Calculated properties

## K3OCl (P4/mbm)
r²SCAN results
cell volume per atom: 26.7 Å³/atom

## BaB4Se7 (Pmn2_1), at 300 kelvin
r²SCAN results
lattice component of thermal conductivity (κl): 3.5 W/(m·K)
isotopically pure lattice thermal conductivity: 3.7 W/(m·K)
κph with boundary scattering for 100 nm grains: 2.3 W/(m·K)
lattice component of thermal diffusivity: 2.0 mm²/s
CV/V: 1.71 MJ/(m³ K)
heat-capacity-weighted anharmonic phonon linewidth as a percentage of frequency: 0.85

## rhombohedral BiFeO3 (R3c), +1.8% shear strain between [1-100] and [11-20]
PBEsol+DMFT results
maximum dynamically screened moment of a d shell in the paramagnetic state: 4.686 Bohr magnetons
largest equal-time local magnetic moment of any d shell: 4.714 Bohr magnetons

## cubic Laves phase ZrCo2, +1.5% biaxial strain parallel to (001), zero out-of-plane strain
r²SCAN results
wavenumber of the lowest-lying optical phonon at the Brillouin zone centre (negative if imaginary): 109.7 cm^-1

## wurtzite AlN (P6_3mc), silicon–carbon complex (Si_Al–C_N)
PBE0 results
(+2/+1) thermodynamic transition level above the valence band edge: 0.42 eV
(+1/0) thermodynamic transition level above the valence band edge: 1.31 eV

## CaAu2In (Fm-3m)
PBEsol results
mean density of states in a window of roughly ±0.2 eV centred on EF: 0.378 states/eV per atom
average Fermi velocity: 9.876 10⁵ m/s
Drude plasma energy ħω_p averaged over directions: 6.928 eV
direction-averaged ρλ: 10.65 10⁻¹⁶ Ω m²

## AgCrBr4 (P2/m)
r2SCAN+U+rVV10 results
electron effective mass along [010]: 0.96 m0
conduction-band effective mass at 3° from the a axis: 37 m0

## W2NbS2Se2Te2 (P3m1)
rev-vdW-DF2 results
mean density of states in a window of roughly ±0.2 eV centred on EF: 0.498 states/eV per atom

## Hf2Ta4C3P3 (C2/c)
r²SCAN results
stiffness matrix element C11: 391 GPa
stiffness matrix element C12: 121 GPa
stiffness matrix element C13: 160 GPa
stiffness matrix element C22: 389 GPa
stiffness matrix element C23: 161 GPa
stiffness matrix element C33: 435 GPa

## Fe5Ga (Cmmm)
r²SCAN results
per-axis rms displacement of Fe atoms from equilibrium at 0 K: 0.040 Å
per-axis rms displacement of Ga atoms from equilibrium at 0 K: 0.040 Å

## CuCNS (P63mc), Rh substituting for Cu, 5.56% Rh
r²SCAN results
lattice parameter along the a axis: 3.781 Å
unit-cell parameter c: 10.97 Å
mean shortest interatomic distance from the doping site: 2.072 Å
volume change per atom: 0.088 %

## LaPt2SnSb (P4/nmm)
r²SCAN results
N_5p(EF) of Sb in states/(eV·Sb atom): 0.30